Simulation summary

Q: What does DFT-PBEsol give for PbCrF6 (space group No. 166)?
A: The net magnetization is 0.25 Bohr magnetons per atom.

Task: estimate the DFT (r2SCAN) result for TiV2N (space group No. 129).
Answer: net magnetization 0.00 Bohr magnetons per atom

Task: estimate the hybrid DFT (HSE06) result for CdBe3Se4 (space group No. 160).
Answer: net magnetization 0.00 Bohr magnetons per atom

Task: estimate the DFT (r2SCAN) result for Ca2RhZn6 (space group No. 166).
Answer: net magnetization 0.00 Bohr magnetons per atom

Q: What does DFT (r2SCAN) give for Sr2Ca(BO3)2 (space group No. 15)?
A: The net magnetization is 0.00 Bohr magnetons per atom.

Task: estimate the DFT (r2SCAN) result for LaFeN2 (space group P3121).
Answer: net magnetization 0.71 Bohr magnetons per atom

Task: estimate the DFT (r2SCAN) result for La2MgMnO6 (space group No. 148).
Answer: net magnetization 0.00 Bohr magnetons per atom

Q: What does r2SCAN+U give for MnPO4 (space group P-1)?
A: The net magnetization is 0.00 Bohr magnetons per atom.

Q: What does r2SCAN+rVV10 give for Ti2VTeSe4 (space group No. 2) (remark: the magnetic order is undecided)?
A: The net magnetization is 0.37 Bohr magnetons per atom.

Q: What does DFT (r2SCAN) give for tau-MnAl (space group No. 123)?
A: The net magnetization is 0.00 Bohr magnetons per atom.

Q: What does r2SCAN+rVV10 give for Ta3Si2 (space group No. 127)?
A: The net magnetization is 0.00 Bohr magnetons per atom.

Task: estimate the DFT (r2SCAN) result for CsCo2Se2 (space group No. 139).
Answer: net magnetization 0.00 Bohr magnetons per atom

Q: What does DFT (LDA) give for the (001) surface of RuCoAl (space group Cmcm) (10.6 Å film)?
A: The net magnetization is 0.59 Bohr magnetons per atom.

Q: What does r2SCAN+rVV10 give for Bi16Se3 (space group R-3m)?
A: The net magnetization is 0.00 Bohr magnetons per atom.

Q: What does DFT (r2SCAN) give for Ti3AuZn2 (space group No. 123)?
A: The net magnetization is 0.00 Bohr magnetons per atom.

Q: What does r2SCAN+rVV10 give for CsOsOBr4 (space group C2/m)?
A: The net magnetization is 0.00 Bohr magnetons per atom.